First-principles data

Ca3S2Se in P-6m2 was studied in DFT-PBEsol, where its static dielectric constant equals 11.9.
K2TiS3 (potassium titanium sulfide) in C2/c was studied in r2SCAN+rVV10, where its static dielectric constant equals 11.5.
Within DFT-PBEsol, Hf3Si3N8 in R3 is found to have a static dielectric constant of 19.1.
Na4GeO4 in P-1 was studied in DFT-r2SCAN, where its static dielectric constant equals 6.3.